With PBE surface energies in the Wulff construction, we obtain for ZrC (B1) under conditions of carbon richness 0.26 a share of the leading facets of 70.5 %.

With GGA-PBE, we obtain for SrSn4 (space group Cmcm, orthorhombic) a density of 6.32 g/cm³, an energy above competing phases of 1 meV/atom, a cohesive energy of 3.18 eV/atom and a states at Fermi level of 0.53 per eV per atom.

Calculations on zinc-blende BeS (+0.5% uniaxial strain along [110]) with rSCAN yield a volume of 14.5 Å³/atom.

With r2SCAN+rVV10, we obtain for AgRuF7 (space group Imma) a density of 4.12 g/cm³, an energy above competing phases of 19 meV/atom and a cohesive energy of 3.54 eV/atom.

Calculations on a (11-20) slab of In3As2Sb (space group P3m1, trigonal) (6.6 Å film) with HSE06 hybrid DFT yield a calculated band gap of 0.85 eV.

Calculations on Na3Al(BO3)2 (space group P-3m1, trigonal) with r2SCAN meta-GGA yield a density of 2.80 g/cm³, an energy above competing phases of 52 meV/atom and a cohesive energy of 5.53 eV/atom.

Calculations on YCoGa (space group P-62m, hexagonal) with r2SCAN meta-GGA yield a volume of 17.8 Å³/atom.

Calculations on BAs, doped with 10^18.65 cm⁻³ Be, grown at 900 °C with anion share 0.24 with HSE (25% exact exchange, 33% in cubic BN) yield an acceptor level of 0.0488 eV.